First-principles data

r2SCAN+U gives Sr2LaCoMnO7 (Cm) a magnetisation of 0.39 T and a spin polarisation at Fermi level of 100 %.

r2SCAN predicts that NiRhPtGe (Fmmm) has a magnetisation of 0.20 T and a spin polarisation at Fermi level of -37 %.

r2SCAN gives Zr$_{6}$MnAu (I4/mmm, no. 139) a magnetisation of 0.16 T and a spin polarisation at Fermi level of -18 %.

r2SCAN predicts that Cr$_{2}$Co$_{3}$Ir$_{3}$ (Pm, no. 6) has a magnetisation of 0.16 T and a spin polarisation at Fermi level of -40 %.

r2SCAN predicts that Y$_{3}$Fe$_{2}$B$_{2}$N$_{3}$ (I4/mmm, no. 139) has a magnetisation of 0.31 T and a spin polarisation at Fermi level of -5 %.

r2SCAN predicts that Co2Ni2Rh (C2/m) has a magnetisation of 1.28 T and a spin polarisation at Fermi level of -61 %.

r2SCAN+rVV10 gives MnAuInTe$_{3}$ (Cmcm, no. 63) a magnetisation of 0.29 T and a spin polarisation at Fermi level of 35 %.

r2SCAN predicts that Sc$_{4}$FeZn$_{3}$ (P4/mmm, no. 123) has a magnetisation of 0.071 T and a spin polarisation at Fermi level of -21 %.